First-principles data

Calculations on tetragonal InTlSe2 (I-4m2, no. 119) (element: Tl) with a learned potential, harmonic, at constant volume, on a structure that the potential relaxed and DFT didn't yield a harmonic vibrational heat capacity at T = 298 K using a machine-learning force field (MLFF) of 96.8 J/(mol K).
With a learned potential, harmonic, at constant volume, on a structure that the potential relaxed and DFT didn't, we obtain for orthorhombic CuTe2 (Pnnm, no. 58) a harmonic vibrational heat capacity at T = 298 K using a machine-learning force field (MLFF) of 73.2 J/(mol K).
Calculations on cubic HgY4Te3 (Pm-3m, no. 221) with a learned potential, harmonic, at constant volume, on a structure that the potential relaxed and DFT didn't yield a harmonic vibrational heat capacity at T = 298 K using a machine-learning force field (MLFF) of 193.6 J/(mol K).
Calculations on Sc2Zr5Ir3 (P4/mbm) (element: Sc) with a learned potential, harmonic, at constant volume, on a structure that the potential relaxed and DFT didn't yield a harmonic vibrational heat capacity at T = 298 K using a machine-learning force field (MLFF) of 239 J/(mol K).
With a learned potential, harmonic, at constant volume, on a structure that the potential relaxed and DFT didn't, we obtain for orthorhombic CdLiKO2 (Pnma, no. 62) a harmonic vibrational heat capacity at T = 298 K using a machine-learning force field (MLFF) of 106.0 J/(mol K).
Calculations on orthorhombic BeNi2Ho2B6 (Cmmm, no. 65) (element: Be) with a learned potential, harmonic, at constant volume, on a structure that the potential relaxed and DFT didn't yield a harmonic vibrational heat capacity at T = 298 K using a machine-learning force field (MLFF) of 194 J/(mol K).
Calculations on orthorhombic In3TlAu3La (Pmm2, no. 25) (element: La) with a learned potential, harmonic, at constant volume, on a structure that the potential relaxed and DFT didn't yield a harmonic vibrational heat capacity at T = 298 K using a machine-learning force field (MLFF) of 195.2 J/(mol K).
Calculations on rhombohedral CuAs2Cl (R3m, no. 160) with a learned potential, harmonic, at constant volume, on a structure that the potential relaxed and DFT didn't yield a harmonic vibrational heat capacity at T = 298 K using a machine-learning force field (MLFF) of 93.6 J/(mol K).